Computed values

Within r²SCAN+D3(BJ), monoclinic BiSAt (P21/m, #11) is found to have a shortest distance from At to its first shell of neighbours of 3.303 Å and a longest distance from At to its first shell of neighbours of 3.415 Å.